{"formula": "tetragonal Ga1 In1 Li2 P4 Zn2", "sg": "P4̄m2", "xc": "HSE06", "conventional cell volume [Å³]": 371.8, "number of formula units Z": 2}
{"formula": "MoReTe4", "sg": "P-3m1", "xc": "rev-vdW-DF2", "conventional cell volume [Å³]": 306.0, "number of atoms in the cell": 12}